{"compound": "AlGa2Ni9", "space_group": "P4/mmm", "method": "DFT-r2SCAN", "magnetic moment [Bohr magnetons per atom]": 0.2}
{"compound": "CoAlF5", "space_group": "Immm", "method": "PBE0", "magnetic moment [Bohr magnetons per atom]": 0.0}
{"compound": "NbAg2O3", "space_group": "P31m", "method": "DFT-r2SCAN", "magnetic moment [Bohr magnetons per atom]": 0.0}
{"compound": "Ag3GeCl2F6", "space_group": "C2/m", "method": "DFT-r2SCAN", "magnetic moment [Bohr magnetons per atom]": 0.1}
{"compound": "OsTcB4", "space_group": "P-6m2", "method": "DFT-r2SCAN", "magnetic moment [Bohr magnetons per atom]": 0.0}
{"compound": "Sn4Zn2Li3", "space_group": "P6_3/mmc", "method": "DFT-r2SCAN", "magnetic moment [Bohr magnetons per atom]": 0.0}
{"compound": "Ni4PtPd2Co", "space_group": "P4/mmm", "method": "DFT-PBEsol", "magnetic moment [Bohr magnetons per atom]": 0.7}
{"compound": "FePd8", "space_group": "I4/mmm", "system": "(110) surface, 11.6 Å film", "method": "BEEF-vdW", "magnetic moment [Bohr magnetons per atom]": 0.6}
{"compound": "CuWO4", "space_group": "P21/c", "method": "DFT-r2SCAN", "magnetic moment [Bohr magnetons per atom]": 0.0}
{"compound": "Ni2PdCo5", "space_group": "R3m", "system": "at 5 GPa", "method": "SOGGA", "magnetic moment [Bohr magnetons per atom]": 1.2}
{"compound": "W2MnMgO8", "space_group": "P2", "system": "1 + 1 superlattice", "method": "HISS", "remark": "not the ground state", "magnetic moment [Bohr magnetons per atom]": 0.4}
{"compound": "ZnHgAg2Cl4", "space_group": "I-42m", "method": "DFT-r2SCAN", "magnetic moment [Bohr magnetons per atom]": 0.0}